Calculated properties

MgFe2PdO6 [No. 146] by PBEsol+DMFT at 600 K with no U on the anions, paramagnetic, at long wavelengths => long-wavelength index of refraction from dynamical mean-field theory 3.32
GeVO4 [I41md], double counting: following, bands: r2scan, kelvin: 600, wavelength: 633 by r²SCAN+DMFT at 600 K with no U on the anions, paramagnetic, at long wavelengths => long-wavelength index of refraction from dynamical mean-field theory 2.571